DFT results

MgCdGe2As4 (space group I-4) was studied in vdW-DF2, where its unit-cell volume equals 451.1 Å³, its number of formula units Z equals 2 and its volume per atom equals 28.20 Å³.

Al4TeSe2S (space group P3m1) was studied in PBE+D3, where its unit-cell volume equals 206.8 Å³ and its number of formula units Z equals 1.